Computed values

PET-MAD-S 1.6 (machine-learned potential) gives La2PtCuZn4 (Amm2) a conventional cell volume of 313.1 Å³, a number of formula units Z of 2 and a volume per atom of 19.57 Å³.
LAK gives Ge2ZrTiO6 (Fm-3m) a conventional cell volume of 520.5 Å³, a number of formula units Z of 4 and a volume per atom of 13.01 Å³.
DFT (r2SCAN) predicts that TiFeRh3ZnAl2 (Pmm2) has a conventional cell volume (8 atoms) of 107.4 Å³ and a volume per atom of 13.42 Å³.
r²SCAN+rVV10 predicts that B2 RhIn has a conventional cell volume of 32.50 Å³ and a number of atoms in the cell of 2.
DFT (r2SCAN) predicts that Ti3Cd2 (P-3m1) has a conventional cell volume (5 atoms) of 93.70 Å³.
DFT (r2SCAN) predicts that LaAgSbF (P4/nmm) has a conventional cell volume (Z = 2) of 171.6 Å³ and a volume per atom of 21.45 Å³.
r²SCAN+U gives KMn2(PO4)3 (P213) a conventional cell volume (72 atoms) of 869.8 Å³ and a volume per atom of 12.08 Å³.
DFT (PBEsol) predicts that Pb2Hg5SeTe6 (R3m) has a conventional cell volume (hexagonal axes) of 1182 Å³ and a number of atoms in the cell of 42.
DFT (PBE) predicts that CrNbF6 (I4/mmm) has a conventional cell volume (Z = 2) of 284.3 Å³.
OFR2 gives RbAgMgCl4 (I4mm) a conventional cell volume of 361.3 Å³, a number of atoms in the cell of 14 and a volume per atom of 25.81 Å³.
r²SCAN+rVV10 gives Au3SeF (P-1) a conventional cell volume of 1476 Å³, a number of atoms in the cell of 80 and a volume per atom of 18.45 Å³.
r²SCAN+rVV10 predicts that Ba(OH)2·H2O (Cm) has a conventional cell volume (16 atoms) of 176.3 Å³.
hybrid DFT (HSE06) gives Sr3BeN2O (P4/mmm) a conventional cell volume (7 atoms) of 119.7 Å³.
r²SCAN+rVV10 predicts that RbZr4N5 (R-3m) has a conventional cell volume (hexagonal axes) of 407.4 Å³, a number of formula units Z of 3 and a volume per atom of 13.58 Å³.
PET-OMat-S (machine-learned potential) gives AuRhSe2 (R-3m) a conventional cell volume (hexagonal axes, 12 atoms) of 272.4 Å³.
TM predicts that Sc3PdAg2 (P4/mmm) has a conventional cell volume (6 atoms) of 113.9 Å³ and a volume per atom of 18.98 Å³.
DFT (r2SCAN) predicts that ZrNbMoN3 (P-3m1) has a conventional cell volume of 130.2 Å³ and a number of formula units Z of 2.
BEEF-vdW gives PtZn2Al (P6_3/mmc) a conventional cell volume (Z = 2) of 129.5 Å³.
hybrid DFT (HSE06) predicts that BaSr2Br5Cl (Pm) has a conventional cell volume of 277.0 Å³, a number of atoms in the cell of 9 and a volume per atom of 30.78 Å³.
DFT (r2SCAN) gives Li4WO5 (P-1) a conventional cell volume (Z = 2) of 176.8 Å³.
r²SCAN+U+rVV10 gives Mn4SiO4(TeO3)Br2 (P2_1/m) a conventional cell volume of 456.6 Å³, a number of atoms in the cell of 30 and a volume per atom of 15.22 Å³.
DFT (r2SCAN) gives AgCa2GaS4 (Pmn2_1) a conventional cell volume (Z = 2) of 414.2 Å³.
r²SCAN+D3(BJ) predicts that BSe (R3m) has a conventional cell volume (hexagonal axes, Z = 6) of 194.7 Å³.
MS-PBEl predicts that Nb2WMo (F-43m) has a conventional cell volume of 265.0 Å³ and a number of formula units Z of 4.